{"compound": "Co7Ni3", "space_group": "Amm2", "method": "r²SCAN", "mass per unit volume [g/cm^3]": 9.15, "signed distance to the hull of all other phases (positive above) [meV/atom]": 22, "E_coh per atom [eV/atom]": 4.70, "Fermi-level density of states [per eV per atom]": 0.74}